{"formula": "Mn3V2Si3O12", "sg": "P-1", "xc": "r²SCAN+U", "second-order elastic constant C45 [GPa]": -6.5, "second-order elastic constant C46 [GPa]": -1.8, "second-order elastic constant C56 [GPa]": 0.7}
{"formula": "Sn₃Mg₂O₈", "sg": "P6₃mc, #186", "xc": "DFT (r2SCAN)", "second-order elastic constant C11 [GPa]": 298, "second-order elastic constant C12 [GPa]": 118, "second-order elastic constant C13 [GPa]": 78.0, "second-order elastic constant C33 [GPa]": 143, "second-order elastic constant C44 [GPa]": 44.6}